[PBE+D3(BJ)] Ga5InN6 (space group Cm), uniaxially strained by +3% along [100]: CBM effective mass = 0.13 mₑ
[PBE] rock-salt BaS (space group Fm-3m), -1% biaxial strain in the (001) plane (remark: doubtful): CBM effective mass = 0.43 mₑ